crystal; symmetry; theory; result
HfCo5; F-43m, cubic; mBEEF; heat of formation -0.23 eV/atom
Y2Pd2In; Cmmm, orthorhombic; DFT-r2SCAN; "hyperbolic bandwidth 0.00 eV; interband ε2 averaged over 800–2500 nm 28"